First-principles data

Li3AlF6 (C2/m, No. 12) / DFT-r2SCAN / density: 2.73 g/cm³ / cohesive energy: 4.79 eV/atom
LiCaF3 (Cmcm) / r2SCAN+rVV10 / density: 3.24 g/cm³ / energy above competing phases: 65 meV/atom / cohesive energy: 5.09 eV/atom
YBiSe3 (Cmc2_1, No. 36) / DFT (LDA) / density: 6.54 g/cm³
wolframite-type FeNbO4 / DFT-r2SCAN / density: 5.41 g/cm³ / energy above competing phases: -1 meV/atom / cohesive energy: 6.13 eV/atom
RbKI3 (Cm, No. 8) / r2SCAN+rVV10 / density: 3.59 g/cm³ / energy above competing phases: 98 meV/atom / cohesive energy: 2.51 eV/atom / states at Fermi level: 0.09 per eV per atom
CuZrCl6 (C2) / DFT-r2SCAN / density: 2.83 g/cm³ / energy above competing phases: 14 meV/atom / cohesive energy: 3.75 eV/atom
KSnSb (P6_3mc, No. 186) / r2SCAN+rVV10 / density: 4.31 g/cm³ / energy above competing phases: -46 meV/atom / cohesive energy: 2.82 eV/atom
Lu2TeO6 (P2/c, No. 13) / DFT-r2SCAN / density: 8.72 g/cm³ / energy above competing phases: 20 meV/atom / cohesive energy: 5.84 eV/atom